Ti₂CdH₂ (I4/mmm); rev-vdW-DF2; conventional cell volume 115.7 Å³; number of formula units Z 2
Eu₂FeSbO₆ (C2/m); r2SCAN+U; conventional cell volume (Z = 2) 252.8 Å³; volume per atom 12.64 Å³
ZnTe (P6₄22); HSEsol; conventional cell volume 151.1 Å³; number of formula units Z 3
RhPb₂ (I4/mcm); GGA-PBEsol; conventional cell volume (12 atoms) 259.3 Å³
Rb₂BiIO₆ (Fm3̄m); GGA-PBEsol; conventional cell volume (40 atoms) 603.8 Å³
calcite-type AlBO₃; r2SCAN0; conventional cell volume (hexagonal axes) 232.8 Å³; number of formula units Z 6; volume per atom 7.760 Å³
CrV₂S₄ (C2/m); r²SCAN; conventional cell volume (Z = 2) 229.5 Å³
AgSi (P21/m); PET-OMat-S (machine-learned potential); conventional cell volume 71.33 Å³; number of atoms in the cell 4; volume per atom 17.83 Å³